CsK2Cu3Sb2 in No. 166 by r2SCAN => total magnetic moment per formula unit 0.00 μB
SrPtP in No. 109 by r2SCAN => total magnetic moment 0.00 μB per formula unit
Sr3HfMn2O9 in P-3m1 by r2SCAN => total spin moment 0.00 μB per formula unit
CaRhPtO6 in P312 by SCAN+rVV10 (remark: another spin order may be lower) => net magnetic moment 3.00 μB/formula unit
Cr3NbTi2N6 in No. 156 by LDA (remark: another spin order may be lower) => total spin moment per formula unit 6.25 μB
Rb4AgCu3F12 in No. 139 by r2SCAN+U => net magnetic moment 0.00 μB/formula unit
Ra2MgF6 in No. 225 by HSE06 => total moment μ_tot 0.00 μB per formula unit
YScFe4B4 in P4/mmm by r2SCAN => total spin moment per formula unit 0.00 μB
CdFeCl4 in P-42c by r2SCAN+U (remark: the magnetic order is undecided) => net magnetic moment 4.00 μB/formula unit
SrPd2As2 in No. 139 by PBEsol => magnetic moment 0.00 μB per formula unit
LaScNi2Si2 in No. 164 by r2SCAN => total spin moment 0.00 μB/formula unit
Sc2AlRuO6 in R3 by PBEsol (remark: another spin order may be lower) => magnetic moment per formula unit 0.94 μB
Ru2Co in P-3m1 by MS-B86bl (remark: other calculations of this phase find no net moment) => total magnetic moment per formula unit 1.89 μB
K2Cu3CoF12 in No. 2 by r2SCAN+U => total spin moment 2.00 μB/formula unit
KPd2GaSe4 in No. 129 by HSE06 => magnetic moment 0.00 μB/formula unit
Eu2ScTaN4 in No. 10 by r2SCAN => total spin moment 0.00 μB/formula unit
Ca12N in No. 164 by PBEsol => total spin moment per formula unit 0.00 μB
TiTa2Fe3 in No. 123 by r2SCAN => total magnetic moment 2.0 μB/formula unit
α-NbO(PO4) by r2SCAN => total moment μ_tot 0.00 μB per formula unit
Cs2AgCuF6 in I4/mmm by r2SCAN => total spin moment per formula unit 0.00 μB
VHf3S4Te4 in No. 156 by PBEsol (remark: another spin order may be lower) => total magnetic moment per formula unit 1.18 μB
Ba3Fe2O8 in No. 166 by PBEsol (remark: another spin order may be lower) => total spin moment per formula unit 5.99 μB
Ti2WS8 in Pm by rev-vdW-DF2 => net moment per formula unit 0.00 μB
Hg2P2Se6 in No. 15 by r2SCAN+rVV10 => magnetic moment 0.00 μB/formula unit